First-principles data

compound & space group & theory & remark & result \\
\hline
Fr2NbSeCl5 & I4mm & PET-MAD-S 1.6 (machine-learned potential) & - & unit-cell volume (Z = 2) 572.7 Å³; volume per atom 31.82 Å³ \\
InSbTe & Pnma & rev-vdW-DF2 & - & unit-cell volume 404.6 Å³; number of atoms in the cell 12 \\
ZnLaGe3 & I-4m2 & LDA & - & unit-cell volume (Z = 2) 201.4 Å³; volume per atom 20.14 Å³ \\
TlInP2 & R3m & MACE-MPA-0+D3(BJ) (machine-learned potential) & - & unit-cell volume (hexagonal axes, Z = 3) 317.6 Å³ \\
AgCo2Nb & Fm-3m & r²SCAN & - & unit-cell volume 215.2 Å³; number of atoms in the cell 16 \\
Ca3Mn2O5 & Immm & MACE-MPA-0 (machine-learned potential) & - & unit-cell volume (Z = 2) 268.8 Å³ \\
AlGa3N2Sb2 & Cmm2 & MACE-MPA-0 (machine-learned potential) & doubtful: it relaxed to a cell whose proportions differ from the given one's by over 8% & unit-cell volume 301.5 Å³; number of formula units Z 2 \\
KI & Pm-3m & PET-OMat-S (machine-learned potential) & - & unit-cell volume (2 atoms) 82.16 Å³ \\
Cu & Fm-3m & PET-OMat-S (machine-learned potential) & - & unit-cell volume 47.13 Å³; number of atoms in the cell 4 \\
Mo3Ta & P4/mmm & PBEsol & - & unit-cell volume 63.30 Å³; number of atoms in the cell 4 \\
Cr3Ge & Pm-3n & r2SCAN+rVV10 & - & unit-cell volume (8 atoms) 93.31 Å³ \\
SnGe7 & I-42m & WC & - & unit-cell volume 388.9 Å³; number of formula units Z 2 \\
lanthanum niobate & P-4m2 & r²SCAN & - & unit-cell volume (Z = 1) 75.65 Å³ \\
LaAlTa2O8 & P2 & MACE-MPA-0 (machine-learned potential) & - & unit-cell volume 149.4 Å³; number of atoms in the cell 12; volume per atom 12.45 Å³ \\
TiW2B2 & P4/mbm & LAK & - & unit-cell volume (Z = 2) 114.5 Å³; volume per atom 11.45 Å³ \\
zinc blende ZnSe & F-43m & r2SCAN+rVV10 & - & unit-cell volume 179.6 Å³; number of formula units Z 4; volume per atom 22.45 Å³ \\